DFT results

Mo₂SiGe (space group Pmmm)
functional: DFT-PBEsol
unit cell volume: 58.67 Å³
number of formula units Z: 1

AuZr₂Hf (space group P4/mmm)
functional: DFT-HSE06
unit cell volume (Z = 1): 85.68 Å³
volume per atom: 21.42 Å³

AlInPAs (space group Pmm2)
functional: DFT-r2SCAN
unit cell volume (4 atoms): 96.59 Å³

Zn₆Ni₅Co (space group Cmmm)
functional: PET-OMat-S (machine-learned potential)
unit cell volume: 287.4 Å³
number of formula units Z: 2
volume per atom: 11.97 Å³

FeTi₂Hf₈Sb₅ (space group I422)
functional: DFT-r2SCAN
unit cell volume (32 atoms): 646.7 Å³

NiRhCo₂P₂ (space group P-62m)
functional: DFT-PBE
unit cell volume (18 atoms): 210.0 Å³
volume per atom: 11.67 Å³

Y2RePt3Si4 (space group P-4m2)
functional: HISS
unit cell volume (Z = 1): 168.3 Å³
volume per atom: 16.83 Å³

Mg₃CaH₈ (space group Immm)
functional: MACE-MPA-0 (machine-learned potential)
unit cell volume: 270.8 Å³
number of formula units Z: 2

TaIrO4 (space group P21/c)
functional: LAK
unit cell volume (12 atoms): 141.5 Å³

In₂PAs (space group Pmn2₁)
functional: SCAN
unit cell volume: 214.4 Å³
number of formula units Z: 2

GaYSi (space group P-6m2)
functional: DFT-r2SCAN
unit cell volume (Z = 1): 58.77 Å³

PdCo₃Si₄ (space group R3)
functional: GFN1-xTB (tight binding)
unit cell volume (hexagonal axes): 294.8 Å³
number of atoms in the cell: 24

Tl2ZnF4 (space group I4/mmm)
functional: BLYP
unit cell volume: 260.3 Å³
number of formula units Z: 2

K2PdH6 (space group Fm-3m)
functional: DFT-r2SCAN
unit cell volume: 538.1 Å³
number of atoms in the cell: 36
volume per atom: 14.95 Å³

VCsOBrCl₃ (space group P1)
functional: DFT-PBEsol
unit cell volume (7 atoms): 196.7 Å³
volume per atom: 28.10 Å³

In₃ZrHf₂Mg₆ (space group C2/m)
functional: DFT-r2SCAN
unit cell volume: 507.4 Å³
number of atoms in the cell: 24

SrMgBr4 (space group P2/m)
functional: r2SCAN+rVV10
unit cell volume (6 atoms): 188.7 Å³

TaZrSb (space group I4/mmm)
functional: DFT-r2SCAN
unit cell volume (Z = 4): 252.8 Å³

Cd2SeTe (space group Pmn21)
functional: DFT-r2SCAN
unit cell volume: 255.2 Å³
number of atoms in the cell: 8

AuCaSi (space group Pmma)
functional: PET-OMAD-S (machine-learned potential)
unit cell volume: 128.3 Å³
number of atoms in the cell: 6
volume per atom: 21.38 Å³

RuOF₃ (space group P2₁2₁2₁)
functional: DFT-r2SCAN
unit cell volume: 241.0 Å³
number of atoms in the cell: 20

InBiTeS₂ (space group Pm)
functional: rVV10
unit cell volume: 282.1 Å³
number of formula units Z: 2

Ga₂InN₃ (space group Cmc2₁)
functional: SevenNet-0 (machine-learned potential)
unit cell volume: 312.0 Å³
number of atoms in the cell: 24

HgSbO₂I (space group P2₁/m)
functional: r2SCAN+D3(BJ)
unit cell volume (10 atoms): 231.9 Å³
volume per atom: 23.19 Å³